First-principles data

Compound & Symmetry & System & Theory & Sommerfeld coefficient γ [mJ/(mol K²)] \\
\hline
Zr-Mn-Sn compound Zr$_{6}$MnSn$_{2}$ & #189 & - & PBEsol+DMFT & 29.205 \\
Co-Zn-Ga compound Co$_{2}$Zn$_{2}$Ga & #127 & - & PBEsol+DMFT & 6.815 \\
AgAl$_{3}$NiPtZr$_{3}$ & #190 & - & PBEsol+DMFT & 9.783 \\
TiIr & P4/mmm & -1.6% uniaxial strain along [110] & PBEsol+DMFT & 5.578 \\